1. V₃Mn₃Ag₂O₁₂ in C2/c: DFT (r2SCAN) distance to the convex hull 36 meV/atom, atomization energy per atom 5.26 eV per atom, ρ 4.94 g/cc
2. C₂₀H₁₁ClN₂O₃ in P1̄: r2SCAN+rVV10 distance to the convex hull 311 meV/atom, atomization energy per atom 5.47 eV per atom, ρ 1.63 g/cc